Calculated properties

ScSr2P2 [Ibam]
functional: r2SCAN+rVV10
Vzz at the Sr nucleus: -4.94 ×10²¹ V/m²
EFG asymmetry parameter η at the Sr site: 0.09
Sr quadrupolar coupling constant CQ (absolute value): 36.4 MHz
position of the highest-frequency peak in the strontium NQR spectrum: 6.07 MHz
Vzz at the Sc nucleus: -3.91 ×10²¹ V/m²
EFG asymmetry parameter η at the Sc site: 0.92

VCsOCl4 [C2]
functional: r2SCAN+rVV10
cell volume per atom: 26.1 Å³ per atom

FeNaCl14 [P1]
functional: r2SCAN+rVV10
number of electrons in occupied 3d states per Fe atom: 6.0
DOS-weighted average of E − E_VBM over occupied Fe 3d states: -3.99 eV
number of electrons in occupied 3p states per Cl atom: 5.1
DOS-weighted average of E − E_VBM over occupied Cl 3p states: -2.24 eV

TcSn7Ag16Se16S8 [Pm]
functional: r2SCAN+rVV10
theoretical density: 5.63 g cm⁻³
ΔE vs. competing phases: 75 meV per atom
cohesion energy: 3.36 eV per atom
DOS at the Fermi level: 0.00 per eV per atom

Sr2Cu5Ga4 [Fmmm]
functional: r²SCAN
Bader partial charge averaged over Sr sites: 1.36 e
Bader partial charge averaged over Cu sites: -0.39 e
Bader partial charge averaged over Ga sites: -0.20 e

C4H3AgN2O [P21/c]
functional: r2SCAN+rVV10
modulus of rigidity (G): 13.7 GPa
Young's modulus E: 36.4 GPa
lateral contraction ratio ν: 0.32
theoretical density: 3.13 g cm⁻³
hydrostatic bulk modulus: 26.3 GPa
universal anisotropy index A^U: 4.5

LaSiO3F [P-62c]
functional: r²SCAN
highest polar LO phonon frequency: 1142 cm-1

AgAsBr4 [C2/c]
functional: r2SCAN+rVV10
in-plane electron effective mass: 1.3 m0
me* (DOS): 2.7 m0
NC (300 K): 1.1e+20 per cm³
energy difference between the first and second conduction bands: 0.14 eV
effective mass of a hole (m*h): 0.61 m0
in-plane effective mass of holes: 0.49 m0

WLu6O12 [R-3], interstitial H
functional: DD-RSH-CAM
ε(+/0) − Ev: 4.08 eV
donor ionization energy (+/0): 1.50 eV
acceptor ionization energy (0/−): 5.07 eV
Ec − ε(0/−): 0.50 eV

B5N3PAs [Imm2]
functional: GW (G₀W₀@HSE06)
calculated bandgap energy: 1.61 eV

RbGaCr2O8 [C2/m], at 300 K
functional: r²SCAN
median phonon group velocity (heat-carrying modes, κ_max direction): 1.7 km/s

Ti2LuMg3N3O3 [C2/m]
functional: GGA-PBEsol
formation energy: -2.13 eV per atom

ZnGaVO4 [C2/m]
functional: r2SCAN+U
cell volume per atom: 10.5 Å³ per atom

Zn2TeSe [I-42d], substitutional Dy impurity at the Zn site
functional: HSE
remark: 4f levels left out
ε(+/0) − Ev: 2.27 eV
donor ionization energy (+/0): 0.02 eV

TaNb5Ru6 [Cmmm], 99Ru Mössbauer spectrum
functional: r²SCAN
mean isomer shift δ with respect to metallic ruthenium: 0.03 mm/s

Ga2Cu2TeSe3 [C2]
functional: r²SCAN
CBM effective mass: 0.09 m0